DFT results

Crystal, Symmetry, Method, rms vibrational amplitude of manganese along a single axis at T = 0 K [angstrom], rms vibrational amplitude of antimony along a single axis at T = 0 K [angstrom], rms vibrational amplitude of selenium along a single axis at T = 0 K [angstrom]
MnSbSe4, P2/m, r2SCAN+rVV10, 0.044, 0.039, 0.044